First-principles data

La2Rh3SnGe4 in #115 by r²SCAN => plasma frequency 3.95 eV, Fermi-surface rms average of vF 5.37 ×10⁵ m/s, ρ0 × λ 17.8 ×10⁻¹⁶ Ω m², lowest plasma frequency ωp 1.79 eV, highest plasma frequency ωp in any direction 4.68 eV, product of bulk resistivity and mean free path (ρ0λ) along the optimal axis 12.9 ×10⁻¹⁶ Ω m²
Ti3IrC in #74 by r²SCAN => plasma frequency 3.39 eV, Fermi-surface rms average of vF 3.15 ×10⁵ m/s, ρ0 × λ 13.9 ×10⁻¹⁶ Ω m², lowest plasma frequency ωp 3.22 eV, highest plasma frequency ωp in any direction 3.62 eV, product of bulk resistivity and mean free path (ρ0λ) along the optimal axis 12.7 ×10⁻¹⁶ Ω m²
RhPtZnGa in #216 by r²SCAN => plasma frequency 5.72 eV, Fermi-surface rms average of vF 4.94 ×10⁵ m/s, ρ0 × λ 11.0 ×10⁻¹⁶ Ω m²
Ce2USe4 in I-42d by r2SCAN+rVV10 => plasma frequency 0.91 eV, Fermi-surface rms average of vF 1.04 ×10⁵ m/s, ρ0 × λ 69.6 ×10⁻¹⁶ Ω m², lowest plasma frequency ωp 0.79 eV, highest plasma frequency ωp in any direction 0.96 eV, product of bulk resistivity and mean free path (ρ0λ) along the optimal axis 62.6 ×10⁻¹⁶ Ω m²
Sr4Ge5Si2 in P2/m by r²SCAN => plasma frequency 3.00 eV, Fermi-surface rms average of vF 4.38 ×10⁵ m/s, ρ0 × λ 26.9 ×10⁻¹⁶ Ω m², lowest plasma frequency ωp 2.67 eV, highest plasma frequency ωp in any direction 3.45 eV, product of bulk resistivity and mean free path (ρ0λ) along the optimal axis 21.7 ×10⁻¹⁶ Ω m²
BaRhAl2 in #62 by r²SCAN => plasma frequency 1.91 eV, Fermi-surface rms average of vF 2.13 ×10⁵ m/s, ρ0 × λ 31.4 ×10⁻¹⁶ Ω m², lowest plasma frequency ωp 1.88 eV, highest plasma frequency ωp in any direction 1.96 eV, product of bulk resistivity and mean free path (ρ0λ) along the optimal axis 30.7 ×10⁻¹⁶ Ω m²
Zr3Zn2Al4 in #12 by r²SCAN => plasma frequency 3.65 eV, Fermi-surface rms average of vF 5.61 ×10⁵ m/s, ρ0 × λ 22.0 ×10⁻¹⁶ Ω m², lowest plasma frequency ωp 2.39 eV, highest plasma frequency ωp in any direction 5.29 eV, product of bulk resistivity and mean free path (ρ0λ) along the optimal axis 11.6 ×10⁻¹⁶ Ω m²
Sr2MgIn3 in #8 by r²SCAN => plasma frequency 3.06 eV, Fermi-surface rms average of vF 5.59 ×10⁵ m/s, ρ0 × λ 30.0 ×10⁻¹⁶ Ω m², lowest plasma frequency ωp 2.38 eV, highest plasma frequency ωp in any direction 3.41 eV, product of bulk resistivity and mean free path (ρ0λ) along the optimal axis 25.1 ×10⁻¹⁶ Ω m²
Ta5Nb5Rh2 in #12 by r²SCAN => plasma frequency 3.72 eV, Fermi-surface rms average of vF 3.87 ×10⁵ m/s, ρ0 × λ 15.1 ×10⁻¹⁶ Ω m², lowest plasma frequency ωp 3.50 eV, highest plasma frequency ωp in any direction 3.98 eV, product of bulk resistivity and mean free path (ρ0λ) along the optimal axis 13.0 ×10⁻¹⁶ Ω m²
BaCaAuTe3 in #63 by r2SCAN+rVV10 => plasma frequency 2.04 eV, Fermi-surface rms average of vF 3.13 ×10⁵ m/s, ρ0 × λ 38.2 ×10⁻¹⁶ Ω m², lowest plasma frequency ωp 1.55 eV, highest plasma frequency ωp in any direction 2.50 eV, product of bulk resistivity and mean free path (ρ0λ) along the optimal axis 26.3 ×10⁻¹⁶ Ω m²
Ba2AgZn4Ga3 in #115 by r²SCAN => plasma frequency 4.16 eV, Fermi-surface rms average of vF 6.21 ×10⁵ m/s, ρ0 × λ 18.6 ×10⁻¹⁶ Ω m², lowest plasma frequency ωp 3.10 eV, highest plasma frequency ωp in any direction 4.60 eV, product of bulk resistivity and mean free path (ρ0λ) along the optimal axis 15.2 ×10⁻¹⁶ Ω m²
Ba8NiAg2 in #12 by r2SCAN+rVV10 => plasma frequency 1.33 eV, Fermi-surface rms average of vF 2.24 ×10⁵ m/s, ρ0 × λ 67.2 ×10⁻¹⁶ Ω m², lowest plasma frequency ωp 1.27 eV, highest plasma frequency ωp in any direction 1.36 eV, product of bulk resistivity and mean free path (ρ0λ) along the optimal axis 63.9 ×10⁻¹⁶ Ω m²
La2Pt6Si in P-3m1 by r²SCAN => plasma frequency 3.64 eV, Fermi-surface rms average of vF 5.18 ×10⁵ m/s, ρ0 × λ 21.5 ×10⁻¹⁶ Ω m², lowest plasma frequency ωp 3.37 eV, highest plasma frequency ωp in any direction 4.13 eV, product of bulk resistivity and mean free path (ρ0λ) along the optimal axis 15.9 ×10⁻¹⁶ Ω m²
Mg2Pd3Zn2 in Cmmm by r²SCAN => plasma frequency 6.24 eV, Fermi-surface rms average of vF 9.04 ×10⁵ m/s, ρ0 × λ 12.6 ×10⁻¹⁶ Ω m², lowest plasma frequency ωp 5.61 eV, highest plasma frequency ωp in any direction 7.27 eV, product of bulk resistivity and mean free path (ρ0λ) along the optimal axis 11.1 ×10⁻¹⁶ Ω m²
Sr8MgAg2 in #12 by r²SCAN => plasma frequency 2.21 eV, Fermi-surface rms average of vF 3.16 ×10⁵ m/s, ρ0 × λ 34.4 ×10⁻¹⁶ Ω m², lowest plasma frequency ωp 1.86 eV, highest plasma frequency ωp in any direction 2.41 eV, product of bulk resistivity and mean free path (ρ0λ) along the optimal axis 29.3 ×10⁻¹⁶ Ω m²
Sc5Te2 in Cmcm by r²SCAN => plasma frequency 2.39 eV, Fermi-surface rms average of vF 2.58 ×10⁵ m/s, ρ0 × λ 24.7 ×10⁻¹⁶ Ω m², lowest plasma frequency ωp 1.12 eV, highest plasma frequency ωp in any direction 2.91 eV, product of bulk resistivity and mean free path (ρ0λ) along the optimal axis 16.8 ×10⁻¹⁶ Ω m²
FePdPtAg in #99 by r²SCAN => plasma frequency 6.08 eV, Fermi-surface rms average of vF 6.69 ×10⁵ m/s, ρ0 × λ 11.1 ×10⁻¹⁶ Ω m², lowest plasma frequency ωp 5.95 eV, highest plasma frequency ωp in any direction 6.35 eV, product of bulk resistivity and mean free path (ρ0λ) along the optimal axis 10.4 ×10⁻¹⁶ Ω m²
SrCoP in #129 by r2SCAN+rVV10 => plasma frequency 2.91 eV, Fermi-surface rms average of vF 4.17 ×10⁵ m/s, ρ0 × λ 24.8 ×10⁻¹⁶ Ω m², lowest plasma frequency ωp 2.08 eV, highest plasma frequency ωp in any direction 3.24 eV, product of bulk resistivity and mean free path (ρ0λ) along the optimal axis 19.9 ×10⁻¹⁶ Ω m²
Y4NiIr3 in #47 by r²SCAN => plasma frequency 4.83 eV, Fermi-surface rms average of vF 6.63 ×10⁵ m/s, ρ0 × λ 14.6 ×10⁻¹⁶ Ω m², lowest plasma frequency ωp 4.09 eV, highest plasma frequency ωp in any direction 5.31 eV, product of bulk resistivity and mean free path (ρ0λ) along the optimal axis 12.1 ×10⁻¹⁶ Ω m²
ScCoPdGa in F-43m by r²SCAN => plasma frequency 4.04 eV, Fermi-surface rms average of vF 5.51 ×10⁵ m/s, ρ0 × λ 17.0 ×10⁻¹⁶ Ω m²
La2Au4Zn5 in #69 by r²SCAN => plasma frequency 3.43 eV, Fermi-surface rms average of vF 4.92 ×10⁵ m/s, ρ0 × λ 22.5 ×10⁻¹⁶ Ω m², lowest plasma frequency ωp 2.77 eV, highest plasma frequency ωp in any direction 3.99 eV, product of bulk resistivity and mean free path (ρ0λ) along the optimal axis 17.2 ×10⁻¹⁶ Ω m²
AgSeF6 in #225 by r²SCAN => plasma frequency 2.67 eV, Fermi-surface rms average of vF 5.59 ×10⁵ m/s, ρ0 × λ 38.5 ×10⁻¹⁶ Ω m²
Ba3ScHf2O9 in P-3m1 by r²SCAN => plasma frequency 1.43 eV, Fermi-surface rms average of vF 1.78 ×10⁵ m/s, ρ0 × λ 45.2 ×10⁻¹⁶ Ω m², lowest plasma frequency ωp 1.24 eV, highest plasma frequency ωp in any direction 1.51 eV, product of bulk resistivity and mean free path (ρ0λ) along the optimal axis 40.8 ×10⁻¹⁶ Ω m²
VCrSi4 in #12 by r²SCAN => plasma frequency 3.33 eV, Fermi-surface rms average of vF 3.60 ×10⁵ m/s, ρ0 × λ 16.5 ×10⁻¹⁶ Ω m², lowest plasma frequency ωp 2.39 eV, highest plasma frequency ωp in any direction 4.03 eV, product of bulk resistivity and mean free path (ρ0λ) along the optimal axis 12.4 ×10⁻¹⁶ Ω m²
Zr5TiN6 in #12 by r²SCAN => plasma frequency 7.44 eV, Fermi-surface rms average of vF 8.31 ×10⁵ m/s, ρ0 × λ 7.69 ×10⁻¹⁶ Ω m², lowest plasma frequency ωp 7.32 eV, highest plasma frequency ωp in any direction 7.60 eV, product of bulk resistivity and mean free path (ρ0λ) along the optimal axis 7.36 ×10⁻¹⁶ Ω m²
SrMg2Au2 in I4/mmm by r²SCAN => plasma frequency 5.49 eV, Fermi-surface rms average of vF 7.28 ×10⁵ m/s, ρ0 × λ 13.5 ×10⁻¹⁶ Ω m², lowest plasma frequency ωp 5.30 eV, highest plasma frequency ωp in any direction 5.58 eV, product of bulk resistivity and mean free path (ρ0λ) along the optimal axis 12.4 ×10⁻¹⁶ Ω m²
Pt9AgIn2 in #123 by r²SCAN => plasma frequency 4.63 eV, Fermi-surface rms average of vF 3.58 ×10⁵ m/s, ρ0 × λ 9.13 ×10⁻¹⁶ Ω m², lowest plasma frequency ωp 4.25 eV, highest plasma frequency ωp in any direction 4.82 eV, product of bulk resistivity and mean free path (ρ0λ) along the optimal axis 8.58 ×10⁻¹⁶ Ω m²
CoPt3 in #25 by r²SCAN => plasma frequency 5.71 eV, Fermi-surface rms average of vF 4.10 ×10⁵ m/s, ρ0 × λ 7.41 ×10⁻¹⁶ Ω m², lowest plasma frequency ωp 4.87 eV, highest plasma frequency ωp in any direction 6.79 eV, product of bulk resistivity and mean free path (ρ0λ) along the optimal axis 5.41 ×10⁻¹⁶ Ω m²
Sr6Ag3Ge5 in #8 by r²SCAN => plasma frequency 1.91 eV, Fermi-surface rms average of vF 2.85 ×10⁵ m/s, ρ0 × λ 47.4 ×10⁻¹⁶ Ω m², lowest plasma frequency ωp 0.97 eV, highest plasma frequency ωp in any direction 2.60 eV, product of bulk resistivity and mean free path (ρ0λ) along the optimal axis 27.8 ×10⁻¹⁶ Ω m²
NiRh2Sn4 in #166 by r²SCAN => plasma frequency 5.32 eV, Fermi-surface rms average of vF 7.12 ×10⁵ m/s, ρ0 × λ 13.3 ×10⁻¹⁶ Ω m², lowest plasma frequency ωp 3.29 eV, highest plasma frequency ωp in any direction 6.08 eV, product of bulk resistivity and mean free path (ρ0λ) along the optimal axis 10.2 ×10⁻¹⁶ Ω m²
Ca3Au2Ge in #65 by r²SCAN => plasma frequency 4.23 eV, Fermi-surface rms average of vF 6.25 ×10⁵ m/s, ρ0 × λ 18.6 ×10⁻¹⁶ Ω m², lowest plasma frequency ωp 3.12 eV, highest plasma frequency ωp in any direction 4.81 eV, product of bulk resistivity and mean free path (ρ0λ) along the optimal axis 15.2 ×10⁻¹⁶ Ω m²
CaMnCoAs2 in Cm by r²SCAN => plasma frequency 1.99 eV, Fermi-surface rms average of vF 3.08 ×10⁵ m/s, ρ0 × λ 40.6 ×10⁻¹⁶ Ω m², lowest plasma frequency ωp 1.22 eV, highest plasma frequency ωp in any direction 2.66 eV, product of bulk resistivity and mean free path (ρ0λ) along the optimal axis 26.3 ×10⁻¹⁶ Ω m²